DFT results

Q: What does PBE give for GaIn2YN4 in Cm?
A: The unit cell volume (16 atoms) is 248.5 Å³.

Q: What does PBEsol give for Al2MgSe4 in I-4?
A: The cell volume V (Z = 2) is 349.7 Å³.